| Formula | Symmetry | System | Theory | Cubic forces at classical thermal displacements percent of harmonic | Four phonon percent of heat carrying phonons scattering | Tunnelling percent of conductivity |
|---|---|---|---|---|---|---|
| YScTeO6 | P-31c | at 300 K | r²SCAN | 13 | 3 | 4 |
| BaNi(SeO4)2 | R-3 | at 300 K | r2SCAN+U | 16 | 9 | 10 |
| rhombohedral lutetium copper oxide (LuCuO2) | R-3m, no. 166 | absolute temperature 300 K | r²SCAN | 19 | 13 | 0.00 |
| Cr3(PO4)2 | P21/c | at 300 K | r2SCAN+U | 13 | 9 | 6 |